Simulation summary

formula, symmetry, method, Sommerfeld constant [mJ/(mol K²)]
Sc3Rh2, P-3m1, PBEsol+DMFT, 9.360